Calculated properties

r²SCAN predicts that LaIn(AsO4)2 (I-4) has an energy above the convex hull of 67 meV/atom, an E_coh per atom of 4.94 eV atom⁻¹ and a density ρ of 6.06 g/cc.
rVV10 gives hexagonal W2TiS6 (P-6m2, hexagonal) a volume per atom of 19.4 Å3/atom.